[r²SCAN] PaTl2RbF8 (I-4m2): principal component of the electric field gradient at the fluorine site = 4.82 ×10²¹ V/m², F quadrupolar asymmetry parameter ηQ = 0.17
[r2SCAN+rVV10] LaSbTe (Pnma): principal component of the electric field gradient at the lanthanum site = -2.60 ×10²¹ V/m², La quadrupolar asymmetry parameter ηQ = 0.64, La quadrupolar coupling constant CQ (absolute value) = 12.9 MHz, highest La NQR frequency = 2.65 MHz, principal component of the electric field gradient at the antimony site = -41.1 ×10²¹ V/m², Sb quadrupolar asymmetry parameter ηQ = 0.25
[r²SCAN] In2Au8Ca (C2/m): principal component of the electric field gradient at the calcium site = 0.48 ×10²¹ V/m², Ca quadrupolar asymmetry parameter ηQ = 0.73, Ca quadrupolar coupling constant CQ (absolute value) = 0.478 MHz, highest Ca NQR frequency = 0.097 MHz, principal component of the electric field gradient at the indium site = 4.87 ×10²¹ V/m², In quadrupolar asymmetry parameter ηQ = 0.82
[r²SCAN] Al3Ir2NiTi3 (P-62m): principal component of the electric field gradient at the titanium site = 3.55 ×10²¹ V/m², Ti quadrupolar asymmetry parameter ηQ = 0.26, Ti quadrupolar coupling constant CQ (absolute value) = 21.2 MHz, highest Ti NQR frequency = 4.51 MHz, principal component of the electric field gradient at the nickel site = 1.67 ×10²¹ V/m², Ni quadrupolar asymmetry parameter ηQ = 0.00
[r²SCAN] NASICON-type AgTi2P3O12: principal component of the electric field gradient at the silver site = -5.16 ×10²¹ V/m², Ag quadrupolar asymmetry parameter ηQ = 0.00, principal component of the electric field gradient at the titanium site = 0.178 ×10²¹ V/m², Ti quadrupolar asymmetry parameter ηQ = 0.00, Ti quadrupolar coupling constant CQ (absolute value) = 1.07 MHz, highest Ti NQR frequency = 0.228 MHz
[r²SCAN] Ba2Ag3Ga5 (P-4m2): principal component of the electric field gradient at the barium site = -4.37 ×10²¹ V/m², Ba quadrupolar asymmetry parameter ηQ = 0.39, Ba quadrupolar coupling constant CQ (absolute value) = 25.0 MHz, highest Ba NQR frequency = 12.8 MHz
[r²SCAN] CrRh3Zn2 (Cmmm): principal component of the electric field gradient at the chromium site = 0.49 ×10²¹ V/m², Cr quadrupolar asymmetry parameter ηQ = 0.03, Cr quadrupolar coupling constant CQ (absolute value) = 1.76 MHz, highest Cr NQR frequency = 0.881 MHz
[r²SCAN] SnIr2Y2 (C2/c): principal component of the electric field gradient at the yttrium site = -5.82 ×10²¹ V/m², Y quadrupolar asymmetry parameter ηQ = 0.96, principal component of the electric field gradient at the tin site = -7.84 ×10²¹ V/m², Sn quadrupolar asymmetry parameter ηQ = 0.81